formula, symmetry, case, functional, remark, result
strontium gallium tantalate, "I4/m, #87", -, "MPB, on r2SCAN with the gap of HSE06", -, minimum pitch between two waveguides at 633 nm 1124 nm
Ca2Co3Au, "R-3m, #166", -, MACE-MPA-0 (machine-learned potential), -, "C44 36.40 GPa; Poisson's ratio (Hill) 0.298; longitudinal sound speed in the polycrystalline material 4.193 km s⁻¹; speed of sound (shear waves, polycrystal) 2.248 km s⁻¹; elastic Debye temperature θ_D 290.5 K"
Pt3In2Sb, "Cmcm, #63", -, r2SCAN meta-GGA, -, cell volume per atom 20.4 A^3/atom
ZrPd2Zn2, C2/m, -, r2SCAN meta-GGA, -, E_form -0.55 eV atom⁻¹
CrTa4ZrB6, P2/m, -, MACE-MPA-0 (machine-learned potential), -, "Hill-averaged shear modulus G_H 167.7 GPa; Hill Young's modulus E_H 418.9 GPa; Poisson's ratio (Hill) 0.249; longitudinal sound speed in the polycrystalline material 6.814 km s⁻¹; speed of sound (shear waves, polycrystal) 3.941 km s⁻¹; elastic Debye temperature θ_D 569.8 K"
InSb2Te4, Cmcm, -, r2SCAN+rVV10, -, CIELAB lightness 86; a* -2; CIELAB b* -1; CIELAB chroma C* 2
Zr3Ti2Ga3, "P63/mcm, #193", dilute-limit Ni incorporation, r2SCAN meta-GGA, it replaces Ga; with a chemical potential of -1.44 eV for the replaced atom, enthalpy of solution from the pure element -0.16 eV
CsOsF8, "P4/nmm, #129", -, r2SCAN shifted to the HSE06 gap, -, RI at 589 nm (polarization ⊥ c) 1.73; refractive index along the c axis at 589 nm 1.70
CoNi7Si8, "P-1, #2", -, r2SCAN meta-GGA, -, average Bader charge of Co -0.58 e; average Bader charge of Ni -0.52 e; average Bader charge of Si 0.52 e
rhombohedral lanthanum gallate, "R-3c, #167", Ga(La) defect, DD-RSH-CAM, -, E(2+/+) - E_VBM 1.72 eV; E_CBM - E(2+/+) 4.78 eV; E(+/0) - E_VBM 1.75 eV; E_CBM - E(+/0) 4.74 eV; E(0/2-) - E_VBM 4.03 eV; E_CBM - E(0/2-) 2.47 eV
MgCd3S3Se, Pmmm, -, r2SCAN meta-GGA, -, cell volume per atom 20.4 A^3/atom
Hf2PtS2Se4, Cm, +1% uniaxial strain along [001], r2SCAN+D3(BJ), doubtful, orientationally averaged effective hole mass (harmonic average) 0.420 m_e
TaMn4Ru, "F-43m, #216", -, r2SCAN meta-GGA, -, EFG tensor eigenvalue V_zz for Ta -10.1 ×10²¹ V/m²; asymmetry parameter of the electric field gradient at Ta 0.55; modulus of the tantalum nuclear quadrupole coupling e²Qq/h 773 MHz; highest-frequency Ta NQR line 161 MHz; EFG tensor eigenvalue V_zz for Mn -4.57 ×10²¹ V/m²; asymmetry parameter of the electric field gradient at Mn 0.11
Na6MgBr8, "Fm-3m, #225", -, r2SCAN meta-GGA, -, bulk elastic modulus 20 GPa
Y2ZrGa9, P4/mmm, -, r2SCAN meta-GGA, -, rigidity modulus 39.2 GPa; Young's modulus 102 GPa; transverse contraction ratio 0.29; density 6.74 g/cc; bulk modulus −V(∂P/∂V) 82.1 GPa; universal anisotropy 0.07
Cs6Fe2O5, "Cm, #8", -, r2SCAN+U+rVV10, -, ⟨V_Bader⟩(Cs) 33.8 Å^3; ⟨V_Bader⟩(Fe) 17.2 Å^3; ⟨V_Bader⟩(O) 17.8 Å^3